First-principles data

According to r²SCAN, intermetallic Ti₃ReAl₂ in P3̄m1 has a cell volume of 92.94 Å³ and a number of formula units Z of 1.

According to PET-OMat-S (machine-learned potential), TaSn in P213 has a unit-cell volume of 162.2 Å³ and a number of formula units Z of 4.

At the r²SCAN level, intermetallic Ta₂PtAl₃ in R3̄m shows a volume of the unit cell (hexagonal axes) of 277.9 Å³ and a number of atoms in the cell of 18.

According to PBEsol, Co2Au2InSb in P-6m2 has a unit cell volume of 95.51 Å³ and a number of atoms in the cell of 6.